At the DFT-PBE level, ScTa5Pt2 (space group P-4m2) shows a volume of the unit cell (8 atoms) of 141.1 Å³. According to DFT-PBEsol, AgCd2GaTe4 (space group I-42m) has a volume of the unit cell (Z = 2) of 511.2 Å³. At the r2SCAN+U level, olivine Mg2GeO4 shows a volume of the unit cell (Z = 4) of 304.6 Å³. According to DFT (r2SCAN), Al3As2Sb (space group Immm) has a volume of the unit cell (12 atoms) of 239.8 Å³. According to r2SCAN+D4, SbS (space group P-3m1) has a volume of the unit cell (12 atoms) of 311.0 Å³. According to HSE06+D3, PbZnTe2 (space group P3m1) has a volume of the unit cell (8 atoms) of 280.5 Å³ and a volume per atom of 35.06 Å³. According to DFT (r2SCAN), MgIr2Sn (space group Fm-3m) has a volume of the unit cell (Z = 4) of 251.4 Å³. According to r2SCAN+rVV10, Mn2GeTe3 (space group R-3m) has a volume of the unit cell (hexagonal axes) of 895.3 Å³ and a number of atoms in the cell of 36.